Computed values

HSE06 predicts that AgInTeS [I212121] has a calculated minimum direct energy gap of 1.20 eV, a calculated SOC-corrected band gap of 1.06 eV and a calculated minimum direct band gap with spin-orbit coupling of 1.06 eV. r²SCAN+rVV10 gives monoclinic PaSc2K2Se6 [C2/m] a calculated minimum direct energy gap of 0.47 eV and a calculated SOC-corrected band gap of 0.29 eV. r²SCAN+U predicts that Sr2MnTiO6 [P4/mmm] has a calculated minimum direct energy gap of 1.25 eV. HSE06 predicts that BiMnSbO6 [P-31c] has a calculated minimum direct energy gap of 2.59 eV and a calculated SOC-corrected band gap of 2.27 eV. r2SCAN predicts that rhombohedral RhBiF6 [R-3] has a calculated minimum direct energy gap of 2.32 eV and a calculated SOC-corrected band gap of 1.84 eV. r²SCAN+U+rVV10 predicts that monoclinic TiSbCO5 [C2/m] has a calculated minimum direct energy gap of 2.50 eV. r²SCAN+rVV10 predicts that alphaII-VO5P has a calculated minimum direct energy gap of 2.41 eV. HSE06 gives triclinic C24H30S2Se4 [P-1] a calculated minimum direct energy gap of 1.83 eV and a calculated SOC-corrected band gap of 1.69 eV. HSE06 predicts that C11H15ClN4O2 [P-1] has a calculated minimum direct energy gap of 3.10 eV and a calculated SOC-corrected band gap of 3.09 eV. HSE06 gives monoclinic ThCs2I4Br2 [C2/m] a calculated minimum direct energy gap of 4.09 eV, a calculated SOC-corrected band gap of 3.95 eV and a calculated minimum direct band gap with spin-orbit coupling of 3.95 eV. HSE06 predicts that KCuAlF6 [Pnma] has a calculated minimum direct energy gap of 4.75 eV. r2SCAN gives Sr2TiSi2O8 [P4bm] a calculated minimum direct energy gap of 4.64 eV.